Simulation summary

When Y5Pd2Al4 (space group Pbam) is calculated with r2SCAN, the plasma frequency is 2.65 eV, the square root of the mean-square Fermi velocity is 3.21 ×10⁵ m/s, the ρλ is 25.6 ×10⁻¹⁶ Ω m², the ωp,min is 1.48 eV, the maximum Drude plasma frequency is 3.80 eV and the resistivity scaling figure of merit ρλ for the best axis is 13.9 ×10⁻¹⁶ Ω m².

We ran r2SCAN on Sc3ZrCu2 (space group P4mm) and found that its plasma frequency is 2.85 eV, its square root of the mean-square Fermi velocity is 2.46 ×10⁵ m/s, its ρλ is 17.0 ×10⁻¹⁶ Ω m², its ωp,min is 2.02 eV, its maximum Drude plasma frequency is 3.19 eV and its resistivity scaling figure of merit ρλ for the best axis is 14.2 ×10⁻¹⁶ Ω m².

When Sc6InP2Se3 (space group C2/m) is calculated with r2SCAN, the plasma frequency is 2.85 eV, the square root of the mean-square Fermi velocity is 4.30 ×10⁵ m/s, the ρλ is 27.5 ×10⁻¹⁶ Ω m², the ωp,min is 2.42 eV, the maximum Drude plasma frequency is 3.08 eV and the resistivity scaling figure of merit ρλ for the best axis is 23.7 ×10⁻¹⁶ Ω m².

We ran r2SCAN on WNi2Pt6 (space group C2/m) and found that its plasma frequency is 3.52 eV, its square root of the mean-square Fermi velocity is 2.86 ×10⁵ m/s, its ρλ is 12.7 ×10⁻¹⁶ Ω m², its ωp,min is 3.18 eV, its maximum Drude plasma frequency is 3.74 eV and its resistivity scaling figure of merit ρλ for the best axis is 10.8 ×10⁻¹⁶ Ω m².